DFT-r2SCAN predicts that Ge<sub>2</sub>I<sub>6</sub>V (C2/m, #12) has a net moment per formula unit of 3.00 μB.
DFT-r2SCAN gives Ge<sub>3</sub>IrRb (I4mm, #107) a net moment per formula unit of 0.00 μB.
r2SCAN+U predicts that Mg<sub>3</sub>O<sub>6</sub>W (Pc, #7) has a net moment per formula unit of 0.00 μB.
rev-vdW-DF2 gives C14 TiCr2 (P63/mmc) a net moment per formula unit of 0.00 μB.
r2SCAN+U predicts that CrLiO<sub>4</sub>Ti (Pmc2<sub>1</sub>, #26) has a net moment per formula unit of 0.00 μB.
r2SCAN+rVV10 predicts that Cu<sub>2</sub>GeS<sub>2</sub>Se (Cc, #9) has a net moment per formula unit of 0.00 μB.
DFT-r2SCAN predicts that In2Mo3O12 (Pbcn) has a net moment per formula unit of 0.00 μB.
DFT-r2SCAN gives Ca<sub>2</sub>GaPt (P2<sub>1</sub>/m, #11) a net moment per formula unit of 0.25 μB.
r2SCAN+rVV10 predicts that ReTcF8 (P4/mmm) has a net moment per formula unit of 0.00 μB.
DFT-r2SCAN gives Zr4N5 (R-3m) a net moment per formula unit of 0.00 μB.
r2SCAN+rVV10 predicts that Pb<sub>2</sub>Te<sub>6</sub>Tl<sub>3</sub>U (C2/m, #12) has a net moment per formula unit of 0.00 μB.
DFT-r2SCAN gives Mn3Fe2Ge3 (P63/mcm) a net moment per formula unit of 14.59 μB.
DFT-HSE06 predicts that CuO<sub>6</sub>Pb<sub>2</sub>Te (I4/m, #87) (remark: other calculations of this phase find no net moment) has a net moment per formula unit of 1.0 μB.
HSEsol gives BaLi<sub>4</sub>SrTe<sub>4</sub> (P4/mmm, #123) a net moment per formula unit of 0.00 μB.
DFT-r2SCAN predicts that Cd<sub>3</sub>F<sub>18</sub>Y<sub>4</sub> (I-43m, #217) has a net moment per formula unit of 0.00 μB.
DFT (LDA) gives KAgMnCl6 (P312) (remark: another spin order may be lower) a net moment per formula unit of 3.00 μB.
DFT-r2SCAN predicts that Au<sub>4</sub>La<sub>3</sub>RhZn (Amm2, #38) has a net moment per formula unit of 0.00 μB.
PBE+U gives In<sub>2</sub>NiO<sub>6</sub>Sr<sub>2</sub> (Cmce, #64) (remark: another spin order may be lower) a net moment per formula unit of 1.62 μB.
r2SCANh gives Be<sub>3</sub>Te<sub>4</sub>Zn (P-43m, #215) a net moment per formula unit of 0.00 μB.
DFT-r2SCAN predicts that Ir<sub>2</sub>Si<sub>2</sub>Y (I4/mmm, #139) has a net moment per formula unit of 0.00 μB.
DFT-r2SCAN gives NiO<sub>6</sub>Pr<sub>2</sub>Ti (Fm-3m, #225) (remark: another spin order may be lower) a net moment per formula unit of 6.0 μB.
DFT-r2SCAN gives Co<sub>3</sub>Eu<sub>2</sub>RuSi<sub>4</sub> (C222, #21) (remark: another spin order may be lower) a net moment per formula unit of 13.69 μB.
r2SCAN+rVV10 predicts that CoKSe<sub>3</sub>U (Cmcm, #63) has a net moment per formula unit of 0.00 μB.
DFT-r2SCAN predicts that Al<sub>2</sub>La<sub>2</sub>Sn (P4/mbm, #127) has a net moment per formula unit of 0.00 μB.